First-principles data

At the r²SCAN+rVV10 level, Fd-3m TiW(110) [bcc (110)] on Fd-3m La2Hf2O7(110) shows a minimum interfacial distance of 1.92 Å and an interface dipole Δ of 1.83 eV.
At the r2SCAN meta-GGA level, Hf4 Ir2 Mn1 [R-3m] shows a real permittivity ε′ at 633 nm of 11 and an imaginary permittivity ε″ at 633 nm of 17.
At the HSE06 hybrid DFT level, C8H7N9O8 [P-1] shows a theoretical band-gap energy of 3.96 eV.
According to r2SCAN meta-GGA, the Co1 Mg2 Y1 (010) surface [P-1] (Mg-terminated, with MgCo beneath) has a shift of the outer Mg atoms toward the vacuum, relative to the slab midplane of -0.25 Å.
According to r2SCAN meta-GGA, C5 Ti8 [R-3m] has a stiffness matrix element C11 of 385 GPa, a stiffness matrix element C12 of 97.2 GPa, a stiffness matrix element C13 of 84.2 GPa, a stiffness matrix element C33 of 326 GPa, a stiffness matrix element C44 of 103 GPa and a stiffness matrix element C14 of 14.2 GPa.
At the r2SCAN meta-GGA level, Pt4 Si3 Y2 Zn1 [P-4m2] shows an interband contribution to ε_2 at 3 eV of 8.8 and an interband contribution to ε_2 at 5 eV of 8.1.
According to r2SCAN meta-GGA, L12-ordered Fe3Pt has a density of 11.46 g/cm^3, an energy relative to competing phases of 52 meV atom⁻¹, a cohesion energy of 5.07 eV per atom and a Fermi-level density of states of 0.93 per eV per atom.
According to r2SCAN meta-GGA, Cd2V2O7 [C2/m] has a Frohlich constant for electrons of 3.29, a conduction-band polaron binding energy of 191 meV, an effective mass of the electron polaron of 3.5 m_0, a hole Fröhlich coupling constant of 4.28, an E_bind of the hole polaron of 255 meV and a mean energy of the longitudinal polar phonons of 56 meV.
At the r²SCAN+U level, F3 Fe2 O1 [C2] shows a mean atomic volume of 11.6 A^3/atom.
According to HSE06 hybrid DFT, Li3 Pr1 Sb2 [P-3m1] has a σ/τ (undoped, 300 K) of 0.46 ×10¹⁸ per Ω m s, a σ/τ (undoped, 600 K) of 2.5 ×10¹⁸ per Ω m s and a σ/τ (undoped, 900 K) of 5.6 ×10¹⁸ per Ω m s.
According to r2SCAN meta-GGA, O6 Ru2 Sr1 [P63/mcm] (evaluated at temperature T = 300 K) has an ω at 50% κ_ph accumulation of 66 cm-1 and an ω at 90% κ_ph accumulation of 196 cm-1.
According to r²SCAN+rVV10, Ac4 Al1 Te3 [Pm-3m] has a wavelength at the reflectance minimum of 410 nm and a reflectivity at the dip of 23 %.